RbKGeF₆ (space group P3m1)
functional: WC
remark: doubtful: it includes the strain energy of another functional's geometry
energy of mixing from K2GeF6 and Rb2GeF6 in the P-3m1 structure: 2.591 meV/atom